Computed values

CdZnS2 (space group R3m), -0.8% uniaxial strain along [0001]
functional: AM05
strain-induced change in total energy: 0.388 meV atom⁻¹
uniaxial stress (tension positive): -0.720 GPa